1. C8H3Cl2FN2 (space group P21/c): r2SCAN+rVV10 energy above hull 247 meV/atom, cohesive energy 5.26 eV/atom, density 1.88 g/cm³
2. NH4NaNi3(P2O7)2·2H2O (space group C2/c): r2SCAN+U energy above hull 0.0 meV/atom, density 3.03 g/cm³